Computed values

According to r2SCAN+U, CuSO4·H2O [P-1, no. 2] has a Neel temperature of 3.6 K, a T_ord (mean field) of 11 K, a TCW of -1.5 K, a spin-wave bandwidth of 6.8 meV, a spin-wave velocity along the fastest direction of 1.1 km/s and a minimum magnon velocity v_min of 0.30 km/s.
According to r2SCAN+U, NaCrVO5 [C2/c] has a Neel temperature of 81 K, a T_ord (mean field) of 745 K and a TCW of 714 K.
At the r2SCAN+U+rVV10 level, V2O3F3 [Cm, no. 8] shows a Neel temperature of 5.9 K, a T_ord (mean field) of 8.5 K, a TCW of 5.9 K, a spin-wave bandwidth of 8.2 meV, a spin-wave velocity along the fastest direction of 0.98 km/s and a minimum magnon velocity v_min of 0.44 km/s.
According to r2SCAN, Cr2MgAgO8 [C2/m, no. 12] has a Neel temperature of 35 K, a T_ord (mean field) of 54 K, a TCW of -25 K, a spin-wave bandwidth of 36 meV, a spin-wave velocity along the fastest direction of 18 km/s and a minimum magnon velocity v_min of 5.5 km/s.
At the r2SCAN level, In4ZnSc5 [P4/mmm, no. 123] shows a Neel temperature of 202 K, a T_ord (mean field) of 310 K, a TCW of 216 K and a spin-wave bandwidth of 840 meV.
According to r2SCAN+U, MnSrF4 [Cmc21, no. 36] has a Neel temperature of 23 K, a T_ord (mean field) of 61 K, a TCW of -62 K, a spin-wave bandwidth of 6.3 meV and a spin-wave velocity along the fastest direction of 3.4 km/s.
At the r2SCAN+U+rVV10 level, dittmarite-type NH4CoPO4·H2O shows a Neel temperature of 3.4 K, a T_ord (mean field) of 20 K and a TCW of -35 K.
At the r2SCAN+U level, FeCaSiO5 [C2/c, no. 15] shows a Neel temperature of 50 K, a T_ord (mean field) of 76 K, a TCW of 34 K, a spin-wave bandwidth of 16 meV, a spin-wave velocity along the fastest direction of 2.7 km/s and a minimum magnon velocity v_min of 1.5 km/s.
According to r2SCAN+rVV10, RhF4 [P21/c, no. 14] has a Neel temperature of 15 K, a T_ord (mean field) of 20 K, a TCW of 7.5 K, a spin-wave bandwidth of 15 meV, a spin-wave velocity along the fastest direction of 2.9 km/s and a minimum magnon velocity v_min of 2.0 km/s.
At the r2SCAN+U+rVV10 level, CuSO4 [Pban, no. 50] shows a Neel temperature of 21 K, a T_ord (mean field) of 39 K, a TCW of -41 K, a spin-wave bandwidth of 21 meV, a spin-wave velocity along the fastest direction of 13 km/s and a minimum magnon velocity v_min of 1.4 km/s. Experimentally, CuSO4 (Pnma) has a Néel temperature of 34.5 K and a Curie-Weiss temperature of -77.5 K.
At the r2SCAN+U level, Fe3(PO4)2·4H2O [P21/c] shows a Neel temperature of 11 K, a T_ord (mean field) of 20 K, a TCW of -6.0 K, a spin-wave bandwidth of 4.3 meV and a spin-wave velocity along the fastest direction of 0.77 km/s. When Fe3(PO4)2·4H2O (P21/c) is measured, the Néel temperature is 15.3 K.
According to r2SCAN+U+rVV10, TlNiCrCl6 [P312] has a Neel temperature of 20 K, a T_ord (mean field) of 41 K, a TCW of -39 K, a spin-wave bandwidth of 11 meV, a spin-wave velocity along the fastest direction of 1.7 km/s and a minimum magnon velocity v_min of 0.69 km/s.
According to r2SCAN, VTaBa2S6 [C2/m, no. 12] has a Neel temperature of 63 K, a T_ord (mean field) of 174 K, a TCW of -184 K, a spin-wave bandwidth of 52 meV, a spin-wave velocity along the fastest direction of 34 km/s and a minimum magnon velocity v_min of 10 km/s.
At the r2SCAN level, PtAgSbO6 [P-31c, no. 163] shows a Neel temperature of 114 K, a T_ord (mean field) of 138 K, a TCW of -72 K, a spin-wave bandwidth of 73 meV and a minimum magnon velocity v_min of 30 km/s.
At the r2SCAN+U level, messelite (Ca2Fe(PO4)2·2H2O) shows a Neel temperature of 1.5 K, a T_ord (mean field) of 6.9 K, a TCW of -6.6 K, a spin-wave bandwidth of 0.92 meV, a spin-wave velocity along the fastest direction of 0.73 km/s and a minimum magnon velocity v_min of 0.06 km/s.
At the r2SCAN level, Gd2Ba2O5 [P4mm, no. 99] shows a Neel temperature of 3.2 K, a T_ord (mean field) of 7.3 K, a TCW of -6.8 K, a spin-wave bandwidth of 0.61 meV and a spin-wave velocity along the fastest direction of 0.042 km/s.